Calculated properties

| Formula | Symmetry | Theory | Remark | Result |
|---|---|---|---|---|
| Ba2HgIn intermetallic | Fm-3m, cubic | HSE06 | - | unit cell volume (16 atoms) 612.5 Å³ |
| lithium tin bromide LiSnBr3 | Cmc21, orthorhombic | rev-vdW-DF2 | - | unit cell volume (20 atoms) 631.7 Å³; volume per atom 31.59 Å³ |
| V2SbS4Cl3 | P3 | r²SCAN | - | unit-cell volume (20 atoms) 506.4 Å³; volume per atom 25.32 Å³ |
| BaSiOSe2 | P212121, orthorhombic | HSE06 | - | cell volume V 516.1 Å³; number of formula units Z 4 |
| HfNbCS | P-6m2 | r²SCAN | - | conventional cell volume (8 atoms) 114.2 Å³ |
| BaSeBr | Immm, orthorhombic | PBEsol | - | unit cell volume (12 atoms) 421.8 Å³ |
| Co2Fe5Ni5 | C2/m | EAM (force field) | doubtful: it relaxed to a cell whose proportions differ from the given one's by over 8% | unit cell volume (Z = 2) 270.2 Å³ |
| PdGe | Pm-3m | r²SCAN | - | unit cell volume 31.00 Å³; number of formula units Z 1 |
| palladium oxide PdO | Fm-3m, cubic | MACE-MPA-0 (machine-learned potential) | - | unit cell volume (Z = 4) 92.30 Å³ |
| matlockite-type SrFCl | P4/nmm, tetragonal | SevenNet-l3i5 (machine-learned potential) | - | volume of the unit cell 122.7 Å³; number of atoms in the cell 6; volume per atom 20.45 Å³ |
| PdTeBr | P21/m, monoclinic | r2SCAN+rVV10 | - | volume of the conventional unit cell (6 atoms) 146.5 Å³; volume per atom 24.41 Å³ |
| V2Zn5Pt intermetallic | C222, orthorhombic | HSE06 | - | unit cell volume 237.6 Å³; number of atoms in the cell 16; volume per atom 14.85 Å³ |
| Hg2AuBi intermetallic | F-43m, cubic | PBE | - | unit-cell volume 395.0 Å³; number of formula units Z 4 |
| anti-Ruddlesden–Popper Ca4Bi2O | - | LDA | - | unit cell volume 348.0 Å³; number of atoms in the cell 14 |
| hafnium tungsten oxide HfWO5 | Cm, monoclinic | PET-OMat-S (machine-learned potential) | - | unit-cell volume 204.3 Å³; number of atoms in the cell 14; volume per atom 14.59 Å³ |
| magnesium indium chromium oxide MgInCrO4 | Imma, orthorhombic | r2SCANh | - | volume of the unit cell (Z = 4) 321.2 Å³ |
| rubidium cerium mercury oxide RbCeHgO3 | Pmmn, orthorhombic | r²SCAN | - | unit cell volume 1385 Å³; number of atoms in the cell 72; volume per atom 19.23 Å³ |
| LaZn2Al2 intermetallic | P4/mmm, tetragonal | LDA | - | cell volume V (5 atoms) 93.50 Å³ |
| magnesium yttrium zirconium carbide MgYZr2C | P4/mmm, tetragonal | AM05 | - | unit-cell volume (Z = 1) 102.1 Å³; volume per atom 20.42 Å³ |
| SrSiS3 | Pm-3m | MACE-MPA-0 (machine-learned potential) | - | volume of the unit cell (5 atoms) 102.2 Å³; volume per atom 20.43 Å³ |
| NiCu2 intermetallic | Cmmm, orthorhombic | EAM (force field) | - | conventional cell volume (Z = 4) 138.3 Å³; volume per atom 11.53 Å³ |
| MgAg2GeSe4 | C2, monoclinic | r²SCAN | - | cell volume (16 atoms) 412.6 Å³ |
| potassium cobalt arsenide KCo2As2 | I4/mmm, tetragonal | r²SCAN | - | cell volume V 191.2 Å³; number of atoms in the cell 10 |
| Li2CdSiSe2Te2 | Fmm2 | SG4 | - | conventional cell volume 843.0 Å³; number of formula units Z 4 |
| HfZrCN | P3m1 | r2SCAN+rVV10 | - | unit cell volume 48.97 Å³; number of atoms in the cell 4 |
| TaNbI6Br2 | C2, monoclinic | rVV10 | - | unit cell volume 691.1 Å³; number of formula units Z 2; volume per atom 34.55 Å³ |
| Zr2TiSnO8 | I-4m2 | LDA+U | - | volume of the conventional unit cell (24 atoms) 300.8 Å³; volume per atom 12.53 Å³ |
| SnGeO4 | Cmmm, orthorhombic | r2SCAN+rVV10 | - | conventional cell volume 127.2 Å³; number of formula units Z 2 |
| pyrite-type CoTe2 | - | PBEsol | - | volume of the conventional unit cell (Z = 4) 238.8 Å³ |
| HfV4Mo3 intermetallic | P4/mmm, tetragonal | SCAN | - | volume of the unit cell (8 atoms) 119.1 Å³ |
| Ba2Zn4AlGaPb2 | Amm2, orthorhombic | PBEsol | - | unit cell volume 480.2 Å³; number of formula units Z 2; volume per atom 24.01 Å³ |
| thallium yttrium tin sulfide Tl2Y2SnS5 | R3m, rhombohedral | r2SCAN+rVV10 | - | cell volume (hexagonal axes, Z = 6) 1540 Å³; volume per atom 25.67 Å³ |